formula	space group	system	method	energy of substitution [eV]
δ-molybdenum mononitride	P6₃mc, no. 186	Ag on the Mo site (site 1 of 2), 1 in 16	SevenNet-l3i5 (machine-learned potential)	3.21